GeSbF<sub>5</sub> [#1] / r²SCAN / powder SHG coefficient: 1.15 pm/V / maximum SHG coefficient d for parallel pump and harmonic polarizations: 1.93 pm/V / nonlinear optical Miller delta δ<sub>M</sub>: 0.193 pm/V
SrAsO3 [P1] / r²SCAN / powder SHG coefficient: 1.86 pm/V / maximum SHG coefficient d for parallel pump and harmonic polarizations: 3.69 pm/V / nonlinear optical Miller delta δ<sub>M</sub>: 0.236 pm/V
SrCaGa4O8 [Imm2] / r²SCAN / powder SHG coefficient: 0.80 pm/V / maximum SHG coefficient d for parallel pump and harmonic polarizations: 1.50 pm/V / nonlinear optical Miller delta δ<sub>M</sub>: 0.068 pm/V
lithium closo-decaborate [#181] / r²SCAN / powder SHG coefficient: 0.00 pm/V / maximum SHG coefficient d for parallel pump and harmonic polarizations: 0.00 pm/V
MgCd7Te8 [F-43m] / r²SCAN / powder SHG coefficient: 46.3 pm/V / maximum SHG coefficient d for parallel pump and harmonic polarizations: 63.3 pm/V / RI: 2.66 / nonlinear optical Miller delta δ<sub>M</sub>: 0.206 pm/V
orthorhombic BaZnTe2O7 [Ama2] / r²SCAN / powder SHG coefficient: 2.88 pm/V / maximum SHG coefficient d for parallel pump and harmonic polarizations: 6.88 pm/V / nonlinear optical Miller delta δ<sub>M</sub>: 0.109 pm/V
KAl<sub>2</sub>(PO<sub>4</sub>)<sub>2</sub>(OH)·4H<sub>2</sub>O [#32] / r²SCAN / powder SHG coefficient: 0.43 pm/V / maximum SHG coefficient d for parallel pump and harmonic polarizations: 0.60 pm/V / nonlinear optical Miller delta δ<sub>M</sub>: 0.148 pm/V
Y<sub>3</sub>Ge<sub>6</sub>N<sub>11</sub> [#100] / r²SCAN / powder SHG coefficient: 4.40 pm/V / maximum SHG coefficient d for parallel pump and harmonic polarizations: 6.01 pm/V / nonlinear optical Miller delta δ<sub>M</sub>: 0.053 pm/V
gamma-tristrontium tungstate / r²SCAN / powder SHG coefficient: 0.50 pm/V / maximum SHG coefficient d for parallel pump and harmonic polarizations: 0.93 pm/V / nonlinear optical Miller delta δ<sub>M</sub>: 0.019 pm/V
BaBe(PO<sub>4</sub>)F [#9] / r²SCAN / powder SHG coefficient: 1.07 pm/V / maximum SHG coefficient d for parallel pump and harmonic polarizations: 1.60 pm/V / nonlinear optical Miller delta δ<sub>M</sub>: 0.216 pm/V
Cu2Ga2SeS3 [C2] / r²SCAN / powder SHG coefficient: 20.8 pm/V / maximum SHG coefficient d for parallel pump and harmonic polarizations: 35.4 pm/V / nonlinear optical Miller delta δ<sub>M</sub>: 0.064 pm/V
AgZn<sub>2</sub>GaSe<sub>4</sub> [#121] / r²SCAN / powder SHG coefficient: 29.2 pm/V / maximum SHG coefficient d for parallel pump and harmonic polarizations: 39.9 pm/V / nonlinear optical Miller delta δ<sub>M</sub>: 0.131 pm/V
LiCl [P63mc] / r²SCAN / powder SHG coefficient: 0.22 pm/V / maximum SHG coefficient d for parallel pump and harmonic polarizations: 0.52 pm/V / nonlinear optical Miller delta δ<sub>M</sub>: 0.080 pm/V
Cu3NbSe2S2 [Cmm2] / r²SCAN / powder SHG coefficient: 8.69 pm/V / maximum SHG coefficient d for parallel pump and harmonic polarizations: 11.7 pm/V / nonlinear optical Miller delta δ<sub>M</sub>: 0.051 pm/V
SrGeO<sub>4</sub>H<sub>2</sub> [#122] / r²SCAN / powder SHG coefficient: 0.49 pm/V / maximum SHG coefficient d for parallel pump and harmonic polarizations: 0.67 pm/V / nonlinear optical Miller delta δ<sub>M</sub>: 0.068 pm/V
CsCd(NO2)3 [R3] / r²SCAN / powder SHG coefficient: 3.78 pm/V / maximum SHG coefficient d for parallel pump and harmonic polarizations: 6.23 pm/V / nonlinear optical Miller delta δ<sub>M</sub>: 0.579 pm/V